Task: estimate the r2SCAN result for a monoclinic VUCsO6(100) slab (P21/c) (top layer Cs, then O).
Answer: tensile surface stress averaged over directions 0.1 N/m

Task: estimate the r2SCAN result for a monoclinic Nb3MnO6(10-1) slab (C2/m) (top layer 4 O, then a half-occupied layer of Mn and Nb).
Answer: tensile surface stress averaged over directions 0.6 N/m

Task: estimate the r2SCAN+rVV10 result for a monoclinic In4Se3S2(100) slab (C2/m) (top layer In, then Se).
Answer: tensile surface stress averaged over directions 0.2 N/m

Task: estimate the r2SCAN result for the (101) surface of AlV2O4 (I41/amd) (ending in half a plane of V over Al).
Answer: tensile surface stress averaged over directions -1.1 N/m

Q: What does r2SCAN+rVV10 give for a rhombohedral Cd4HgSe5(11-20) slab (R3m) (top layer Cd4HgSe5, then Cd4HgSe5)?
A: The tensile surface stress averaged over directions is 0.3 N/m.

Task: estimate the r2SCAN result for the (111) surface of KNaMoO2F4 (P4/nmm) (ending in O over MoF3).
Answer: tensile surface stress averaged over directions -0.1 N/m

Task: estimate the r2SCAN result for a monoclinic Sn3Ba2O8(100) slab (C2/m) (top layer Ba, then O).
Answer: tensile surface stress averaged over directions 0.1 N/m

Q: What does r2SCAN give for an orthorhombic Ge3O4(110) slab (Pbam) (top layer Ge, then O)?
A: The tensile surface stress averaged over directions is -0.8 N/m.

Q: What does r2SCAN+rVV10 give for a rhombohedral Sn2SrAs2(01-15) slab (R-3m) (top layer SnAs, then Sr)?
A: The tensile surface stress averaged over directions is 0.3 N/m.

Q: What does r2SCAN+rVV10 give for the (110) surface of PbYb2S4 (Pnma) (ending in S (out of Pb2S2) over Yb (out of YbS), half a plane of S, S (out of YbS), YbS, Pb2S (out of Pb2S2) and YbS)?
A: The tensile surface stress averaged over directions is 0.5 N/m.

Task: estimate the r2SCAN result for a rhombohedral GaCu2Ba(10-14) slab (R-3m) (top layer Cu, then BaGa).
Answer: tensile surface stress averaged over directions 0.5 N/m

Q: What does r2SCAN give for an orthorhombic Al12FeMn(010) slab (Amm2) (top layer 4 Al, then MnFeAl4)?
A: The tensile surface stress averaged over directions is 0.6 N/m.